First-principles data

We ran r2SCAN with spin–orbit coupling on electrons in Sr7CaPd2O12 (R32) and found that its Seebeck coefficient at 900 K and a carrier concentration of 1e+18 cm⁻³ is -842 μV/K, its Seebeck coefficient at 900 K and a carrier concentration of 1e+19 cm⁻³ is -643 μV/K, its Seebeck coefficient at 900 K and a carrier concentration of 1e+20 cm⁻³ is -445 μV/K and its Seebeck coefficient at 900 K and a carrier concentration of 1e+21 cm⁻³ is -245 μV/K.
We ran r²SCAN on B1 Ba2 Pd6 Sb1 (R-3m) and found that its Ba 5d PDOS at EF (states/eV/Ba atom) is 0.37, its Pd 4d PDOS at EF (states/eV/Pd atom) is 0.28, its B 2p PDOS at EF (states/eV/B atom) is 0.49, its Sb 5s PDOS at EF (states/eV/Sb atom) is 0.042 and its Sb 5p PDOS at EF (states/eV/Sb atom) is 0.62.
We ran r²SCAN on Mg2Pd4Zn3 (C2/m) and found that its principal component of the electric field gradient at the magnesium site is 0.84 ×10²¹ V/m², its EFG asymmetry parameter η at the Mg site is 0.09, its abs(CQ) for Mg is 4.06 MHz and its highest pure quadrupole resonance frequency of magnesium is 1.22 MHz.
We ran r²SCAN on melanothallite (Cu2OCl2) and found that its B/G is 3.02, its longitudinal acoustic velocity is 3.83 km/s, its shear-wave speed cs is 1.83 km/s, its vm is 2.06 km/s, its ΘD is 236 K and its lower limit of lattice thermal conductivity is 0.62 W m-1 K-1.
We ran r²SCAN on S1 Sc2 (P-3m1) and found that its density is 3.245 g cm⁻³, its ⟨dNN⟩ is 2.563 Å, its lattice constant a is 3.541 Å, its unit-cell parameter c is 5.746 Å and its mean bond length between the S site and its 6 nearest neighbours is 2.563 Å.
When In1 Sc5 Si2 (I4/mcm) is calculated with r²SCAN, the bulk modulus B is 79 GPa.
We ran r2SCAN with HSE06's shift on amorphous tantalum zirconium oxide (Zr/(Ta+Zr) = 0.46) (remark: a learned potential made the glass) and found that its theoretical optical gap E_opt from Tauc extrapolation is 4.761 eV and its n at 633 nm is 2.185.
When Ba4 O1 Sb1 Sn1 (Cmcm) is calculated with r2SCAN+rVV10, the C44 is 11.5 GPa, the C55 is 21.6 GPa and the C66 is 14.7 GPa.
We ran r2SCAN with spin–orbit coupling on holes in Au2 Ca1 F12 (C2) (remark: The holes are so heavy that they may hop rather than move in bands, which the calculation assumes) and found that its Seebeck coefficient at 900 K and a carrier concentration of 1e+18 cm⁻³ is 866 μV/K, its Seebeck coefficient at 900 K and a carrier concentration of 1e+19 cm⁻³ is 668 μV/K, its Seebeck coefficient at 900 K and a carrier concentration of 1e+20 cm⁻³ is 470 μV/K and its Seebeck coefficient at 900 K and a carrier concentration of 1e+21 cm⁻³ is 268 μV/K.
When BaAlSi5O2N7 (P1) is calculated with HSE, the theoretical lowest direct bandgap is 5.76 eV, the theoretical band gap with SOC is 5.28 eV, the density is 3.69 g cm⁻³ and the energy relative to competing phases is -7 meV atom⁻¹.
When As1 Ga4 N1 P1 Sb1 (I-4) is calculated with GGA-PBEsol, the bulk modulus B is 85 GPa.
We ran r²SCAN on orthorhombic perovskite KCaF3 and found that its highest phonon frequency ω_max is 487 1/cm, its ωLO,max at Γ is 487 1/cm, its centroid of the phonon DOS is 209 1/cm, its Debye temp. (from avg. phonon frequency) is 401 K, its width of the largest phonon bandgap is 24 1/cm and its zero-point energy correction is 38.9 meV atom⁻¹.
We ran HSE06 with spin–orbit coupling on holes in Ca2 In1 Nb1 O6 (P21/c) and found that its Seebeck coefficient at room temperature and a carrier concentration of 1e+18 cm⁻³ is 789 μV/K, its Seebeck coefficient at room temperature and a carrier concentration of 1e+19 cm⁻³ is 590 μV/K, its Seebeck coefficient at room temperature and a carrier concentration of 1e+20 cm⁻³ is 392 μV/K and its Seebeck coefficient at room temperature and a carrier concentration of 1e+21 cm⁻³ is 195 μV/K.
We ran r²SCAN on Ba2Ag2CuZnF14 (C2/c) and found that its B/G is 2.79, its longitudinal acoustic velocity is 4.14 km/s, its shear-wave speed cs is 2.04 km/s, its vm is 2.29 km/s, its ΘD is 285 K and its lower limit of lattice thermal conductivity is 0.80 W m-1 K-1.
We ran r²SCAN on Au1 Ba2 Ge4 Pt3 (P-4m2) and found that its width of the photon-energy range with hyperbolic dispersion is 0.00 eV and its mean imaginary part of the interband dielectric function from 800 to 2500 nm is 32.
When Cr1 O4 Re1 (C2/m) is calculated with r2SCAN+U, the CIE L* is 62, the redness (a*) is -1, the colour coordinate b* is 4 and the colour coordinate C* (CIELAB) is 4.
When Ca1 Ru2 Ta1 (P4/mmm) is calculated with r²SCAN (remark: metallic, and in good metals electrons carry most of the heat), the B/G is 1.90, the longitudinal acoustic velocity is 4.85 km/s, the shear-wave speed cs is 2.70 km/s, the vm is 3.00 km/s, the ΘD is 344 K and the lower limit of lattice thermal conductivity is 0.85 W m-1 K-1.
We ran r²SCAN on In1 Sb1 Sc2 (I-4m2) and found that its Sc 3d PDOS at EF (states/eV/Sc atom) is 0.66, its In 5s PDOS at EF (states/eV/In atom) is 0.015, its In 5p PDOS at EF (states/eV/In atom) is 0.33, its Sb 5s PDOS at EF (states/eV/Sb atom) is 0.011 and its Sb 5p PDOS at EF (states/eV/Sb atom) is 0.090.
When O14 P2 Pb2 Te2 Zn3 (P21/c) is calculated with r²SCAN, the ⟨V_Bader⟩(Pb) is 21.4 Å³, the ⟨V_Bader⟩(Zn) is 10.0 Å³, the ⟨V_Bader⟩(P) is 2.9 Å³, the ⟨V_Bader⟩(Te) is 17.2 Å³ and the ⟨V_Bader⟩(O) is 14.6 Å³.
We ran r2SCAN with spin–orbit coupling on holes in V3Zn2N (P4132) (remark: The undoped crystal's own electrons and holes change the coefficient by 10 μV/K or more up to 10²¹ per cm³ at 300 K, up to 10²¹ at 600 K and up to 10²¹ at 900 K, and the second set's often at heavier doping and lower temperature too. Those values, of which some even have their sign reversed, hang on the overlap, and on giving electrons and holes the same relaxation time. r2SCAN can close a real gap. HSE06 gives these bands no gap) and found that its Seebeck coefficient at room temperature and a carrier concentration of 1e+18 cm⁻³ is -37 μV/K, its Seebeck coefficient at room temperature and a carrier concentration of 1e+19 cm⁻³ is -37 μV/K, its Seebeck coefficient at room temperature and a carrier concentration of 1e+20 cm⁻³ is -35 μV/K and its Seebeck coefficient at room temperature and a carrier concentration of 1e+21 cm⁻³ is 6 μV/K.
We ran r2SCAN+rVV10 on Tm2MgSe4 (Fd-3m) (remark: 4f levels left out) and found that its energy above hull (E_hull) is 1 meV atom⁻¹ and its density is 6.00 g cm⁻³.
We ran r²SCAN on Li2Cr2O7·2H2O (C2/c) and found that its shear modulus μ is 15.7 GPa, its Young's modulus is 40.2 GPa, its lateral contraction ratio ν is 0.28, its density is 2.44 g cm⁻³, its bulk modulus of elasticity is 29.9 GPa and its universal elastic anisotropy index is 0.87. Measurements on it find a density of 2.27 g/cm³ (single crystal, direct density measurement).
When Rb2Na2IrO4 (P21/c) is calculated with r²SCAN, the magnetic moment is 0.00 Bohr magnetons per atom.
When Au2 Br1 Cs6 I2 (C2/m) is calculated with r2SCAN+rVV10, the N(EF) including spin-orbit coupling is 0.07 per eV per atom.
We ran r²SCAN on Sr2CuZn5 (Cmcm) and found that its free-carrier plasma energy without interband screening is 3.73 eV, its lowest of the three principal unscreened plasma energies is 3.21 eV, its lowest plasmon energy is 10.63 eV, its −ε1/ε2 at 633 nm is 0.94, its solar absorptance αs (opaque) is 28 % and its VLT (10 nm film) is 30 %.
When As2 B2 Ga1 N1 (P3m1) is calculated with GGA-PBEsol, the E_f is -0.21 eV atom⁻¹.
We ran r²SCAN on Co4 Ir1 Rh1 (Immm) and found that its interband part of Im ε(ω) at a photon energy of 0.5 eV is 28, its interband part of Im ε(ω) at a photon energy of 0.75 eV is 54, its interband part of Im ε(ω) at a photon energy of 1 eV is 52, its interband part of Im ε(ω) at a photon energy of 1.25 eV is 47, its interband part of Im ε(ω) at a photon energy of 1.5 eV is 43 and its interband part of Im ε(ω) at a photon energy of 2 eV is 37.
We ran r2SCAN with HSE06 band edges on As on S's site in SrS2 (I4/mcm) (in the growth that favours it most) and found that its formation energy (EF = Eg/2) is 1.98 eV.
When As2 Ba1 Sc2 (I4/mmm) is calculated with HSE (remark: without LO-TO splitting), the top zone-centre optical mode is 298 1/cm.
When Ca2 Cu3 Ga4 Ir1 (P-4m2) is calculated with r²SCAN, the Ca 3d PDOS at EF (states/eV/Ca atom) is 0.33, the Ir 5d PDOS at EF (states/eV/Ir atom) is 0.44, the Cu 3d PDOS at EF (states/eV/Cu atom) is 0.098, the Ga 4s PDOS at EF (states/eV/Ga atom) is 0.038 and the Ga 4p PDOS at EF (states/eV/Ga atom) is 0.41.
When Ca5Ag2In (I4/mcm) is calculated with r²SCAN, the Drude plasma energy ħΩ_p is 2.53 eV, the root-mean-square Fermi velocity is 3.52 ×10⁵ m/s, the bulk resistivity × electron mean free path is 29.2 ×10⁻¹⁶ Ω m², the smallest principal plasma frequency is 2.48 eV, the largest principal value of ωp is 2.61 eV and the resistivity–mean free path product along the best axis is 29.0 ×10⁻¹⁶ Ω m².
We ran r²SCAN on HfZrTi2O8 (P2) (remark: doubtful: the reference from which the result counts may be unsound) and found that its mixing energy relative to ZrTiO4 and HfTiO4 in the P2/c structure is 2.760 meV atom⁻¹.